First-principles data

AgGeSiP3 (space group No. 1) / DFT-r2SCAN / unit cell volume (Z = 1): 120.6 Å³